formula  symmetry  functional  result
Mg3Au  P63/mmc  r²SCAN  unit cell volume 160.6 Å³; number of formula units Z 2; volume per atom 20.07 Å³
intermetallic MgLaScCd  F4̄3m  SevenNet-0 (machine-learned potential)  unit cell volume (16 atoms) 425.5 Å³; volume per atom 26.59 Å³
scandium cobalt fluoride (ScCoF₆)  R3̄  PBEsol  unit cell volume (hexagonal axes) 330.1 Å³; number of atoms in the cell 24
FePtNi6  P4/mmm  PBE  unit cell volume (Z = 1) 93.33 Å³
Pb₄SSe₃  Cmmm  PBEsol  unit cell volume 443.2 Å³; number of formula units Z 2; volume per atom 27.70 Å³
bismuth iron indium oxide (Bi₂FeInO₆)  P2₁/c  r2SCAN+U  unit cell volume 258.0 Å³; number of atoms in the cell 20
Pd4In2SnSb  Pm  HSE06  unit cell volume (Z = 1) 154.4 Å³
lanthanum iridium boride (La₄Ir₉B₂)  P3̄m1  r2SCAN+rVV10  unit cell volume 507.3 Å³; number of formula units Z 2
intermetallic Ni₂CuSn₄  R3̄m  r2SCAN+rVV10  unit cell volume (hexagonal axes, Z = 3) 386.2 Å³
Mo₂S₃Se  P6̄m2  PBE+D3(BJ)  unit cell volume 214.5 Å³; number of formula units Z 2; volume per atom 17.87 Å³
Ba₂HgO₂I₂  C2/m  HSEsol  unit cell volume 395.1 Å³; number of atoms in the cell 14
intermetallic TiCoCuNi  P4mm  PBEsol  unit cell volume (4 atoms) 47.24 Å³